Simulation summary

At the r2SCAN with HSE06 band edges level, interstitial Bi in Bi4Ti3O12 (Pc) (remark: From another starting structure this defect rearranged the whole cell, so a lower form exists, its energies are upper limits, and its levels may be wrong) shows a (3+/+) thermodynamic transition level above the valence band edge of 2.85 eV and a (3+/+) thermodynamic transition level below the conduction band edge of 0.99 eV.

According to DD-RSH-CAM, a Ba_Au center in Ba4AgAuO6 (No. 63) has a (0/−) thermodynamic transition level above the valence band edge of 1.40 eV and a (0/−) thermodynamic transition level below the conduction band edge of 2.54 eV.

At the DD-RSH-CAM level, interstitial H in Mg3TeSe2 (Cc) shows a (+/−) thermodynamic transition level above the valence band edge of 2.02 eV and a (+/−) thermodynamic transition level below the conduction band edge of 2.02 eV.

At the HSE06 level, the (Al_Si + V_O) complex in alpha-quartz silicon dioxide shows a (+/−) thermodynamic transition level above the valence band edge of 3.89 eV and a (+/−) thermodynamic transition level below the conduction band edge of 3.90 eV.

At the r2SCAN with HSE06 band edges level, a H_i center in stannite Cu2HgGeS4 shows a (+/0) thermodynamic transition level above the valence band edge of 1.08 eV and a (+/0) thermodynamic transition level below the conduction band edge of 0.01 eV.

At the r2SCAN+rVV10 with HSE06 band edges level, a H_i center in Rb2YScTe4 (No. 10) (remark: further charges may be stable) shows a (+/−) thermodynamic transition level above the valence band edge of 0.81 eV and a (+/−) thermodynamic transition level below the conduction band edge of 0.95 eV.

According to r2SCAN with HSE06 band edges, In on V's site in wolframite-type InVO4 (P2/c) (remark: further charges may be stable) has a (−/2−) thermodynamic transition level above the valence band edge of 0.96 eV and a (−/2−) thermodynamic transition level below the conduction band edge of 2.07 eV.

According to DD-RSH-CAM, Ta on C's site in Si2(CN2)N2 (Aea2) (remark: further charges may be stable) has a (+/0) thermodynamic transition level above the valence band edge of 4.23 eV, a (+/0) thermodynamic transition level below the conduction band edge of 3.23 eV, a (0/−) thermodynamic transition level above the valence band edge of 4.28 eV, a (0/−) thermodynamic transition level below the conduction band edge of 3.18 eV, a (−/3−) thermodynamic transition level above the valence band edge of 5.32 eV and a (−/3−) thermodynamic transition level below the conduction band edge of 2.14 eV.

At the HSE06 level, Ca on Zr's site next to Ca on Zr's site in monoclinic ZrO2 (P21/c) (remark: the host may rearrange around Ca_Zr–Ca_Zr(0); the host may rearrange around Ca_Zr–Ca_Zr(-1)) shows a (0/−) thermodynamic transition level above the valence band edge of 0.82 eV and a (0/−) thermodynamic transition level below the conduction band edge of 4.39 eV.

According to HSE06, a Cl_O center in ditellurium pentoxide (Te2O5) (No. 4) (2a position with (x, y, z) = (0.12, 0.35, 0.49)) has a (+/−) thermodynamic transition level above the valence band edge of 2.55 eV and a (+/−) thermodynamic transition level below the conduction band edge of 0.62 eV.

According to r²SCAN, the (W_In + O_i) complex in bixbyite indium(III) oxide has a (3+/+) thermodynamic transition level above the valence band edge of 0.28 eV.

According to r2SCAN+rVV10 with HSE06 band edges, a Sn_Bi center in α-Bi2O2(SeO3) (Wyckoff 4c, x = 0.38, y = 0.25, z = 0.47) has a (+/−) thermodynamic transition level above the valence band edge of 2.20 eV and a (+/−) thermodynamic transition level below the conduction band edge of 1.86 eV.